Computed values

Calculations on 4H-SiC (P63mc) with DFT (PBEsol) yield a cell volume V (8 atoms) of 82.67 Å³. Calculations on diamond-cubic Ge (Fd-3m) with DFT (PBE) yield a cell volume V of 192.0 Å³, a number of atoms in the cell of 8 and a volume per atom of 24.00 Å³. Calculations on orthorhombic Sc4NiSb4 (Immm) with r2SCAN meta-GGA yield a cell volume V (36 atoms) of 842.4 Å³. Calculations on tetragonal Ni2AlGe (P4/mmm) with WC yield a cell volume V (4 atoms) of 48.42 Å³. Calculations on tetragonal CoPdGe (P4/nmm) with DFT (PBEsol) yield a cell volume V of 79.32 Å³ and a number of atoms in the cell of 6. With r2SCAN meta-GGA, we obtain for rhombohedral Ni3Se2 a cell volume V (hexagonal axes, Z = 3) of 222.9 Å³. With r2SCAN meta-GGA, we obtain for orthorhombic Ba3YN3 (Cmc21) a cell volume V of 648.8 Å³ and a number of formula units Z of 4. With HSE06 hybrid DFT, we obtain for tetragonal ordered Cs0.5K0.5HBr2 (I422) a cell volume V of 527.8 Å³ and a number of atoms in the cell of 16. Calculations on orthorhombic MnCoPdNi (Pmm2) with DFT (PBEsol) yield a cell volume V (Z = 1) of 48.78 Å³. With r²SCAN+rVV10, we obtain for orthorhombic Ba4InAs3Te (Cmmm) a cell volume V of 1306 Å³, a number of formula units Z of 4 and a volume per atom of 36.27 Å³. Calculations on orthorhombic Pb2ZnSe3 (Immm) with DFT (PBE) yield a cell volume V (12 atoms) of 318.1 Å³. With DFT (PBEsol), we obtain for trigonal InGaAlAs3 (P3m1) a cell volume V of 147.4 Å³ and a number of formula units Z of 1. With DFT (PBEsol), we obtain for Fe3CoNi3 (Imm2) a cell volume V (14 atoms) of 150.4 Å³. Calculations on monoclinic Rh3Te4 (C2/m) with DFT (PBEsol) yield a cell volume V of 300.2 Å³ and a number of atoms in the cell of 14. With r2SCAN meta-GGA, we obtain for monoclinic Ca2Al2SiO7 (P21) a cell volume V (Z = 2) of 298.1 Å³. With DFT-LDA, we obtain for trigonal W2Se3Te (P3m1) a cell volume V of 123.6 Å³ and a number of formula units Z of 1. Calculations on rhombohedral Pb3MgSe4 (R-3m) with DFT (PBEsol) yield a cell volume V (hexagonal axes) of 633.3 Å³ and a number of formula units Z of 3. Calculations on Ta4NbW5 (P4/mmm) with r2SCAN meta-GGA yield a cell volume V (10 atoms) of 167.8 Å³. Calculations on AgAuGa2Se4 (Fmm2) with r2SCAN meta-GGA yield a cell volume V (32 atoms) of 789.6 Å³ and a volume per atom of 24.68 Å³. Calculations on monoclinic LaTaO4 with r2SCAN meta-GGA yield a cell volume V (24 atoms) of 341.8 Å³ and a volume per atom of 14.24 Å³. Calculations on rhombohedral V3Fe4Zn (R-3m) with r2SCAN meta-GGA yield a cell volume V (hexagonal axes, Z = 3) of 302.6 Å³ and a volume per atom of 12.61 Å³. With r²SCAN+rVV10, we obtain for hexagonal RbNbTe2 (P63/mmc) a cell volume V of 233.0 Å³ and a number of atoms in the cell of 8. Calculations on diamond cubic Si (Fd-3m) with r2SCAN meta-GGA yield a cell volume V (8 atoms) of 161.0 Å³. Calculations on ZnHgSTe (R3m) with MACE-MPA-0 (machine-learned potential) yield a cell volume V (hexagonal axes) of 339.1 Å³ and a number of atoms in the cell of 12. Calculations on orthorhombic La2Pd2SiGe3 (Amm2) with r2SCAN meta-GGA yield a cell volume V of 332.8 Å³ and a number of formula units Z of 2. With DFT-LDA, we obtain for monoclinic Ge2Sb2Te5 (Cm) a cell volume V (Z = 2) of 538.5 Å³. With DFT (PBEsol), we obtain for cubic KCuWCl6 (F-43m) a cell volume V of 846.9 Å³ and a number of atoms in the cell of 36. With RPBE, we obtain for CsCl-type AlRu a cell volume V of 27.63 Å³ and a number of formula units Z of 1. Calculations on tetragonal ordered Ta0.625Nb0.375 (P4/mmm) with PET-OMAD-S (machine-learned potential) yield a cell volume V (8 atoms) of 141.0 Å³ and a volume per atom of 17.62 Å³. Calculations on cubic ordered Si0.75Ge0.25C (P-43m) with CHGNet 0.3.0 (machine-learned potential) yield a cell volume V (8 atoms) of 86.78 Å³. With rVV10, we obtain for monoclinic Ag2HfBr4Cl2 (C2/m) a cell volume V (18 atoms) of 504.4 Å³. Calculations on hexagonal ZrNi2Zn3 (P6/mmm) with vdW-DF2 yield a cell volume V of 93.59 Å³ and a number of formula units Z of 1.